Formula & Symmetry & Case & Theory & Remark & Result & experiment \\
\hline
Y5AgSe8 & F-43m & at 600 K & r2SCAN+rVV10 & - & frequency at which the normalised accumulated lattice thermal conductivity reaches 50% 25 cm^-1; frequency at which the normalised accumulated lattice thermal conductivity reaches 90% 94 cm^-1 & - \\
CH4N2Se & No. 129 & at 0.5 GPa & r2SCAN+D3(BJ) & - & mh* (harmonic average over directions) 1.664 m_0 & - \\
La2RuCuZn & P21/m & - & r2SCAN meta-GGA & - & ⟨V_Bader⟩(La) 24.7 Å^3; ⟨V_Bader⟩(Ru) 23.9 Å^3; ⟨V_Bader⟩(Cu) 17.1 Å^3; ⟨V_Bader⟩(Zn) 23.1 Å^3 & - \\
PtSn4 & No. 68 & (001) slab, top layer 2 Sn, then Pt & r2SCAN meta-GGA & - & displacement of surface tin atoms away from the middle of the slab -0.05 Å & - \\
Zn4Cd2SnO8 & No. 139 & - & SevenNet-l3i5 (machine-learned potential) & - & formation energy -1.2 eV/atom & - \\
Fe2Ni8Cu & No. 12 & - & r2SCAN meta-GGA & - & electric field gradient Vzz at Fe -1.01 ×10²¹ V/m²; Fe-site field-gradient asymmetry parameter 0.10; electric field gradient Vzz at Cu -1.33 ×10²¹ V/m²; Cu-site field-gradient asymmetry parameter 0.65; absolute value of eQV_zz/h at the copper nucleus 7.09 MHz; highest NQR transition frequency for Cu 3.78 MHz & - \\
Sr2TmTaO6 & No. 14 & - & r2SCAN meta-GGA & - & hole effective mass mh* at 8° from [100] 4.6 m_0; effective mass of holes at 8° to the ab-plane normal 5.5 m_0; effective hole mass parallel to b 6.7 m_0 & - \\
TaNb4Rh5 & P4/mmm & - & r2SCAN meta-GGA & - & interband contribution to ε2 at 3 eV 19; interband contribution to ε2 at 5 eV 15 & - \\
SrMg2In2 & No. 139 & - & r2SCAN meta-GGA & - & L* value 82; a* coordinate in CIELAB color space 1; b* coordinate in CIELAB colour space 14; metric chroma C*ab 14 & - \\
Ca(N3)2 & No. 70 & p-type conduction & r2SCAN + SOC & - & maximum power factor divided by relaxation time at room temperature 27 ×10¹⁰ W/(m K² s); maximum power factor divided by relaxation time at 600 K 35 ×10¹⁰ W/(m K² s); maximum power factor divided by relaxation time at 900 K 39 ×10¹⁰ W/(m K² s) & - \\
ordered PbSe0.8Te0.2 & No. 12 & - & SevenNet-0 (machine-learned potential) & - & average volume per atom 31 Å³/atom & - \\
CoTa2S5 & Cmcm & - & r2SCAN+rVV10 & - & ⟨V_Bader⟩(Co) 11.2 Å^3; ⟨V_Bader⟩(Ta) 11.8 Å^3; ⟨V_Bader⟩(S) 24.4 Å^3 & - \\
Rb3HBrCl & P21/m & - & HSE06 hybrid DFT & - & calculated smallest valence-to-conduction band separation at the same k-point 4.51 eV; calculated Eg (with SOC) 4.38 eV & - \\
Li3Sc2PuTe6 & No. 12 & - & r2SCAN+rVV10 & - & energy above the ground-state hull 20 meV per atom; cohesive energy 4.02 eV/atom; theoretical density 5.73 g/cm3; formation energy per atom including spin-orbit coupling -1.338 eV/atom & - \\
Mg3Au2Ga3 & No. 63 & - & r2SCAN meta-GGA & - & maximum ρλ over the transport axes 22.3 ×10⁻¹⁶ Ω m² & - \\
As4S4 & No. 15 & - & HSE06 hybrid DFT & - & calculated E_gap 2.4 eV & As4S4 (realgar, P21/c): optical gap 2.4 eV (photoconductivity) \\
YSc4In15 & No. 123 & - & r2SCAN meta-GGA & - & volume-normalised absorption cross-section of a small spherical particle in water over 400–700 nm 14 μm²/μm³; volume-normalised absorption cross-section of a small spherical particle in water over 700–1350 nm 3.4 μm²/μm³ & - \\
Sc4AsTe3 & No. 139 & - & r2SCAN meta-GGA & - & C11 173 GPa; C12 23.1 GPa; C13 27.7 GPa; C33 123 GPa; C44 25.8 GPa; C66 29.1 GPa & - \\
CdZrF6 & Fm-3m & electrons & HSE06 + SOC & - & maximum power factor divided by relaxation time at 600 K with a Seebeck coefficient magnitude of at least 100 μV/K 9.5 ×10¹⁰ W/(m K² s) & - \\
amorphous Si0.57K0.3P0.13O1.615 & - & - & r2SCAN+rVV10 & a learned potential made the glass & mass per unit volume 2.35 g/cm3 & - \\
C2H2O4Pb & No. 19 & - & r2SCAN+rVV10 & - & average Pb Bader charge 1.54 e; average H Bader charge 0.10 e; average C Bader charge 1.68 e; average O Bader charge -1.27 e & - \\
Nb3Mo4 & No. 148 & - & r2SCAN meta-GGA & - & L* value 80; a* coordinate in CIELAB color space 1; b* coordinate in CIELAB colour space -1; metric chroma C*ab 2 & - \\
Ti8N5 & No. 115 & - & r2SCAN meta-GGA & - & shear modulus μ 105 GPa; Young's modulus E 271 GPa & - \\
Ruddlesden–Popper SrNd2Al2O7 & - & - & HSE06 hybrid DFT & - & theoretical density 6.45 g/cm3; energy above the convex hull of competing phases -10 meV per atom & - \\